Simulation summary

HSE06 run on monoclinic RuLaCa2O6 [C2/m] finished: unit cell volume = 276.5 Å³, number of formula units Z = 2
PBE run on trigonal LuScO3 [P3m1] finished: unit cell volume (Z = 1) = 61.08 Å³
r2SCAN run on Mg2SnF6 [P-31m] finished: unit cell volume (9 atoms) = 121.9 Å³
PBEsol run on cubic UCs2Br6 [Fm-3m] finished: unit cell volume (36 atoms) = 1333 Å³, volume per atom = 37.02 Å³
PBEsol run on cubic InBSBr4 [F-43m] finished: unit cell volume (28 atoms) = 815.3 Å³
PBEsol run on B3 BeSe finished: unit cell volume = 134.9 Å³, number of atoms in the cell = 8, volume per atom = 16.87 Å³
SevenNet-0 (machine-learned potential) run on orthorhombic Y2O3 [Pbcn] finished: unit cell volume (20 atoms) = 289.7 Å³
PET-OMat-S (machine-learned potential) run on monoclinic GaIn3SbN3 [Pm] finished: unit cell volume (8 atoms) = 146.6 Å³
PBEsol run on TaNbC2 [P-6m2] finished: unit cell volume = 45.29 Å³, number of atoms in the cell = 4
PBEsol run on monoclinic MgSiO3 [C2/m] finished: unit cell volume (20 atoms) = 200.5 Å³, volume per atom = 10.03 Å³
r2SCAN run on orthorhombic Al2Ni2ScSi [Pmmn] finished: unit cell volume (Z = 4) = 340.6 Å³, volume per atom = 14.19 Å³
rSCAN run on tetragonal MoW2GeSi5 [I4mm] finished: unit cell volume = 245.9 Å³, number of atoms in the cell = 18, volume per atom = 13.66 Å³
PET-OMat-S (machine-learned potential) run on B2 VRu [Pm-3m] finished: unit cell volume = 27.16 Å³, number of atoms in the cell = 2
r2SCAN+rVV10 run on trigonal Rh9TiTa2 [P-3m1] finished: unit cell volume (12 atoms) = 169.7 Å³
r2SCAN run on CaNi2RhB [P4/mmm] finished: unit cell volume = 65.45 Å³, number of formula units Z = 1, volume per atom = 13.09 Å³
rev-vdW-DF2 run on monoclinic ordered GeSe0.75Te0.25 [P2_1/m] finished: unit cell volume = 395.6 Å³, number of atoms in the cell = 16, volume per atom = 24.73 Å³
r2SCAN+U run on tetragonal FeCo3Cs3O8 [P-4] finished: unit cell volume (15 atoms) = 285.3 Å³
MACE-MPA-0 (machine-learned potential) run on tetragonal Al3Co6MoHf2 [P4/mmm] (remark: doubtful: it relaxed to a cell whose proportions differ from the given one's by over 8%) finished: unit cell volume = 159.2 Å³, number of formula units Z = 1, volume per atom = 13.27 Å³
BEEF-vdW run on tetragonal Sc2N [I4_1/amd] finished: unit cell volume (Z = 4) = 192.9 Å³
PBE run on trigonal Cu2CaSrSb2 [P-3m1] finished: unit cell volume (6 atoms) = 150.9 Å³, volume per atom = 25.15 Å³
PET-OMat-S (machine-learned potential) run on LaSe2 [Immm] finished: unit cell volume = 358.5 Å³, number of atoms in the cell = 12, volume per atom = 29.87 Å³
MACE-MPA-0 (machine-learned potential) run on ZrCoCuZn [F-43m] finished: unit cell volume (16 atoms) = 232.1 Å³
r2SCAN run on cubic Pt3O4 [Pm-3n] finished: unit cell volume (14 atoms) = 177.0 Å³
r2SCAN run on Sc2GaB2 [Pmma] finished: unit cell volume = 402.3 Å³, number of atoms in the cell = 30, volume per atom = 13.41 Å³
PBE+D4 run on monoclinic BiLiCl4 [C2/m] finished: unit cell volume (12 atoms) = 308.6 Å³
PBEsol run on CaBe2Ge2-type Ir2YSi2 finished: unit cell volume (10 atoms) = 163.8 Å³
MACE-MPA-0 (machine-learned potential) run on orthorhombic ordered Mg0.75Cd0.25O [Pmmm] finished: unit cell volume (8 atoms) = 86.23 Å³
PBE run on hexagonal Cr4Hf9P [P6_3/mmc] finished: unit cell volume (28 atoms) = 516.9 Å³
r2SCAN run on orthorhombic ordered Hf0.5Ti0.5Nb4 [Cmmm] finished: unit cell volume (20 atoms) = 365.6 Å³
r2SCAN run on BaSr2Hf6N9 [P-31m] finished: unit cell volume = 244.4 Å³, number of formula units Z = 1, volume per atom = 13.58 Å³
r2SCAN run on cubic PdSbAs [P2_13] finished: unit cell volume (12 atoms) = 247.7 Å³, volume per atom = 20.64 Å³
rigid-ion Morse (force field) run on hexagonal CaO [P6_3/mmc] finished: unit cell volume (Z = 2) = 54.98 Å³